[a test of r2SCAN+U's magnetic order (no splitting calculated)] copper iron oxide (Cu5FeO8) (F-43m, cubic) (remark: not an altermagnet): mean altermagnetic splitting in HSE06 = 0.000 eV
[HSE06] zirconium ruthenium oxide (ZrRuO4) (I41md, tetragonal): mean altermagnetic splitting in HSE06 = 0.215 eV
[a test of r2SCAN+U's magnetic order (no splitting calculated)] barium titanium oxide (Ba2Ti5O9) (Pmm2, orthorhombic) (remark: not an altermagnet): mean altermagnetic splitting in HSE06 = 0.000 eV